Calculations on Mg₆GaSi₂ [Immm] with r2SCAN yield a unit-cell volume of 712.1 Å³ and a number of atoms in the cell of 36.

With r²SCAN+U+rVV10, we obtain for Cr₄Si₂O₉F₂ [P321] a unit-cell volume (17 atoms) of 187.5 Å³ and a volume per atom of 11.03 Å³.

With PBEsol, we obtain for Ca4AsSbO [I4mm] a unit cell volume (14 atoms) of 331.2 Å³ and a volume per atom of 23.66 Å³.

With HSE06, we obtain for Zn₃Al₂As₄ [I4̄2m] a volume of the unit cell (18 atoms) of 387.0 Å³.

With RPBE, we obtain for Cd₃HgSTe₃ [Pm] a unit-cell volume of 275.1 Å³ and a number of formula units Z of 1.

Calculations on Rb₃Li₂PuF₉ [P3̄m1] with r2SCAN yield a volume of the conventional unit cell of 239.1 Å³ and a number of atoms in the cell of 15.

Calculations on YScCu2O2TeSe [Imm2] with PBEsol yield a unit cell volume of 519.9 Å³ and a number of atoms in the cell of 32.

With r²SCAN+U, we obtain for Rb₅CuPu₆Cl₃₆ [P3] a cell volume (48 atoms) of 1594 Å³.

With r²SCAN+rVV10, we obtain for Cs₃U₃NpS₈ [R3̄m] a unit cell volume (hexagonal axes) of 1424 Å³ and a number of atoms in the cell of 45.

Calculations on Sc₆Co₃AsP₂ [C2] with PET-MAD-S 1.6 (machine-learned potential) yield a cell volume of 401.6 Å³, a number of formula units Z of 2 and a volume per atom of 16.74 Å³.

Calculations on Ca₂MgMoO₆ [P2₁/c] with r²SCANh yield a unit cell volume (20 atoms) of 228.4 Å³.

Calculations on CuGeO₃ [P4₂/nmc] with r²SCAN+U+rVV10 yield a unit cell volume of 448.8 Å³ and a number of atoms in the cell of 40.

Calculations on Sc₂SeS₂ [C2/m] with r²SCAN+rVV10 yield a unit cell volume of 438.8 Å³ and a number of atoms in the cell of 20.

With BEEF-vdW, we obtain for TiTaAlC [P6₃mc] a cell volume (Z = 2) of 113.2 Å³.

With r2SCAN, we obtain for LiSnTe₂ [C2/c] a unit-cell volume (32 atoms) of 892.5 Å³.

With LDA, we obtain for CoNiAl2 [P4/mmm] a volume of the unit cell of 44.58 Å³ and a number of formula units Z of 1.

Calculations on BaCu₃Te₃ [P6₃/m] with r²SCAN+rVV10 yield a unit-cell volume (Z = 2) of 386.5 Å³.

Calculations on Y₂PaRu [Pnma] with r2SCAN yield a cell volume V of 435.4 Å³ and a number of atoms in the cell of 16.

Calculations on ScYAlN₃ [I4mm] with PBEsol yield a cell volume (Z = 2) of 139.8 Å³ and a volume per atom of 11.65 Å³.

Calculations on Ca3Pr3Si4 [Amm2] with r2SCAN yield a unit cell volume (Z = 2) of 532.0 Å³.

Calculations on ScAl₃N₄ [P3m1] with r2SCAN yield a unit cell volume of 90.93 Å³ and a number of formula units Z of 1.

With PBE, we obtain for Sc₃TiN₄ [Pm3̄m] a conventional cell volume of 87.71 Å³ and a number of formula units Z of 1.

Calculations on YMgFe2 [P63/mmc] with r2SCAN yield a cell volume V of 154.4 Å³ and a number of formula units Z of 2.

With PET-OMat-S (machine-learned potential), we obtain for Hf₅Ti₃C₈ [C2/m] a unit cell volume of 395.5 Å³ and a number of atoms in the cell of 32.

Calculations on Zr₂AgAl [P4/mmm] with PET-OMAD-S (machine-learned potential) yield a unit-cell volume (Z = 1) of 75.36 Å³.

Calculations on W3NbC4 [Amm2] with HSE12s+SOC yield a unit cell volume (Z = 2) of 167.5 Å³ and a volume per atom of 10.47 Å³.

Calculations on Rh2Pt8Zn [C2/m] with r2SCAN yield a volume of the unit cell of 326.7 Å³ and a number of atoms in the cell of 22.

With r2SCAN, we obtain for Mn2ZnN [C2/m] a cell volume of 95.12 Å³ and a number of formula units Z of 2.

With WC, we obtain for Sn3As4 [P-43m] a cell volume V (Z = 1) of 189.0 Å³.

With r2SCAN, we obtain for Yb2SnTaO6 [C2/m] a unit cell volume (20 atoms) of 286.6 Å³.

Calculations on B33 ZrNi [Cmcm] with r2SCAN yield a unit cell volume (Z = 4) of 132.3 Å³.

Calculations on CaF₂ [P4/mmm] with PBE+D3(BJ) yield a unit-cell volume (Z = 1) of 40.87 Å³.